| crystal | space group | system | functional | result |
|---|---|---|---|---|
| Rb2CrF5 | Pnma | (100) surface, terminated by Rb (out of RbCr), with 2 F, F, Cr (out of RbCr), Rb2F4 and RbCr beneath | r2SCAN+U | change in distance of the outermost Rb atoms from the slab midplane on relaxation -0.02 Å |
| open-framework elemental silicon (Si24) | - | (001) surface, Si-terminated, with Si and Si beneath | DFT-r2SCAN | change in distance of the outermost Si atoms from the slab midplane on relaxation -0.10 Å |
| La3In5 | Cmcm | (111) surface, In-terminated, with In and La beneath | DFT-r2SCAN | change in distance of the outermost In atoms from the slab midplane on relaxation -0.21 Å |
| Sc3Te | Cmcm | (021) surface, Sc-terminated, with ScTe beneath | DFT-r2SCAN | change in distance of the outermost Sc atoms from the slab midplane on relaxation -0.31 Å |
| La3ZrSb5 | P6_3/mcm | (11-20) surface, Sb-terminated, with 2 La beneath | r2SCAN+rVV10 | change in distance of the outermost Sb atoms from the slab midplane on relaxation -0.08 Å |
| NiAs-type CrSb | P63/mmc | (0001) surface, ending in half a plane of Sb over Cr | DFT-r2SCAN | change in distance of the outermost Sb atoms from the slab midplane on relaxation -0.12 Å |
| strontium borophosphate (SrBPO5) | P3_121 | (10-10) surface, terminated by O (out of SrPO), with O, SrP (out of SrPO) and O beneath | DFT-r2SCAN | change in distance of the outermost O atoms from the slab midplane on relaxation -0.18 Å |
| Ce3Ni2B2N3 | I4/mmm | (101) surface, ending in half a plane of N over Ce and Ni | DFT-r2SCAN | change in distance of the outermost N atoms from the slab midplane on relaxation -0.42 Å |
| Mo5As4 | I4/m | (310) surface, As-terminated, with Mo, As and Mo beneath | DFT-r2SCAN | change in distance of the outermost As atoms from the slab midplane on relaxation 0.20 Å |
| MgTiCo4 | F-43m | (100) surface, terminated by half a plane of Mg, with 2 Co beneath | DFT-r2SCAN | change in distance of the outermost Mg atoms from the slab midplane on relaxation 0.02 Å |
| hibonite (calcium hexaluminate) | - | (10-10) surface, terminated by Ca (out of CaAl6O2), with O, half a plane of O, Al6O2 (out of CaAl6O2) and 2 O beneath | DFT-r2SCAN | change in distance of the outermost Ca atoms from the slab midplane on relaxation -0.22 Å |
| ordered InAs0.25P0.75 | P-43m | (100) surface, terminated by half a plane of AsP, with 2 In beneath | r2SCAN+rVV10 | change in distance of the outermost As atoms from the slab midplane on relaxation 0.11 Å; change in distance of the outermost P atoms from the slab midplane on relaxation -0.02 Å |
| Sr3Pd4Bi4 | Immm | (010) surface, Sr3Pd4Bi4-terminated, with Sr3Pd4Bi4 beneath | r2SCAN+rVV10 | change in distance of the outermost Pd atoms from the slab midplane on relaxation -0.35 Å |
| cubic Laves phase EuAl2 | - | (111) surface, terminated by half a plane of Al, with Eu beneath | DFT-r2SCAN | change in distance of the outermost Al atoms from the slab midplane on relaxation -0.21 Å |
| Bi3In5S12 | C2/m | (100) surface, S-terminated, with S and In beneath | DFT-r2SCAN | change in distance of the outermost S atoms from the slab midplane on relaxation 0.05 Å |
| ordered In0.75Ga0.25P | P-43m | (210) surface, terminated by half a plane of InGa, with P beneath | DFT-r2SCAN | change in distance of the outermost In atoms from the slab midplane on relaxation -0.66 Å; change in distance of the outermost Ga atoms from the slab midplane on relaxation -0.92 Å |